Computed values

compound & symmetry & theory & remark & result \\
\hline
Cr4MnFeB4 & P4/m & WC & another spin order may be lower & net moment 2.93 μB per formula unit \\
Y3Ni4Ga4 & Immm & r2SCAN meta-GGA & the magnetic order is undecided & magnetic moment 0.43 μB per formula unit \\
MnFe2Pt2Ni & P4/mmm & r2SCAN meta-GGA & not the ground state & magnetic moment 11.70 μB per formula unit \\
EuCo8P5 & Pmmn & r2SCAN meta-GGA & - & total spin moment 11.65 μB/formula unit \\
Cu3ZnAsO8 & R3m & r2SCAN meta-GGA & - & magnetic moment 0.00 μB/formula unit \\
FeCoRuGe & P2_1/m & r2SCAN meta-GGA & - & total magnetic moment per formula unit 4.98 μB \\
EuTiF6 & Fm-3m & r2SCAN meta-GGA & - & net magnetic moment 7.00 μB per formula unit \\
Zr2NiGe2 & C2/m & r2SCAN meta-GGA & - & total spin moment 0.00 μB per formula unit \\
NiPdMn2 & I4/mmm & DFT (PBE) & not the ground state & net magnetic moment per formula unit 8.72 μB \\
NaW2O6 & Cmcm & r2SCAN+U & - & net magnetic moment 0.13 μB/formula unit \\
Na2Cu2CrTe4 & C2/m & DFT (PBEsol) & other calculations of this phase find no net moment & net magnetic moment 2.71 μB per formula unit \\
Sn7WO16 & R-3 & r2SCAN meta-GGA & the magnetic order is undecided & total magnetic moment 1.71 μB/formula unit \\
CaFe2(HPO4)(PO4)2 & P2_1/c & r2SCAN+U & - & total magnetic moment 0.00 μB per formula unit \\
Sc4MgIn3 & Pmma & r2SCAN+rVV10 & - & magnetic moment 0.00 μB per formula unit \\
Nb6Si2O11 & P-3m1 & r2SCAN meta-GGA & - & magnetic moment 0.00 μB/formula unit \\
CaYSi2Te6 & P-1 & r2SCAN+rVV10 & - & magnetic moment 0.00 μB/formula unit \\
SrLaIrH6Te & P2/m & r2SCAN meta-GGA & - & total spin moment 0.00 μB per formula unit \\
Tm5Ni2In4 & Pbam & r2SCAN meta-GGA & 4f moments left out & net magnetic moment 0.00 μB/formula unit \\
SrBiFeNbO6 & R3 & LDA+U & another spin order may be lower & magnetic moment 4.0 μB per formula unit \\
FeCo2Ni9 & P4/mmm & PBEsol+SOC & - & total magnetic moment 11.32 μB/formula unit \\
FeTiS & F-43m & r2SCAN meta-GGA & - & total spin moment 0.00 μB/formula unit \\
La2TiBiO6 & R3 & DFT (PBEsol) & another spin order may be lower & magnetic moment 1.0 μB/formula unit \\
HfZr3Pd2 & P4mm & r2SCAN meta-GGA & - & total spin moment per formula unit 0.00 μB \\
W3Al2Si4 & C2 & r2SCAN meta-GGA & - & magnetic moment per formula unit 0.00 μB \\